| crystal | space group | functional | result |
|---|---|---|---|
| Y10CdAg | I4/mmm | HSE06 | volume of the unit cell (24 atoms) 748.2 Å³ |
| hexagonal Nb2Al | P63/mmc | vdW-DF-cx | volume of the unit cell 102.3 Å³; number of atoms in the cell 6 |
| orthorhombic Cu4Zn2SnGeSe8 | Amm2 | MACE-MPA-0 (machine-learned potential) | volume of the unit cell 744.1 Å³; number of formula units Z 2 |
| tetragonal BiOBr | P4/nmm | PBE+D3(BJ) | volume of the unit cell (6 atoms) 125.7 Å³; volume per atom 20.95 Å³ |
| cubic YScF6 | Fm-3m | HSE06 | volume of the unit cell (Z = 4) 591.1 Å³; volume per atom 18.47 Å³ |
| Sr4AgCu3 | Pmm2 | r2SCAN | volume of the unit cell 233.2 Å³; number of formula units Z 1 |
| cubic PMW | - | HSE06 | volume of the unit cell (Z = 4) 505.2 Å³ |
| triclinic C15H16AgN3O3S | P-1 | r2SCAN+rVV10 | volume of the unit cell 763.6 Å³; number of formula units Z 2; volume per atom 9.790 Å³ |
| hexagonal NdNi4B | P6/mmm | r2SCAN | volume of the unit cell 151.4 Å³; number of formula units Z 2 |
| tetragonal Hf2MoSb | P4/mmm | rVV10 | volume of the unit cell 82.02 Å³; number of atoms in the cell 4 |
| WMo3SeTe7 | Pm | rev-vdW-DF2 | volume of the unit cell 300.9 Å³; number of formula units Z 1 |
| β-MnNi | - | r2SCAN | volume of the unit cell (Z = 1) 24.90 Å³ |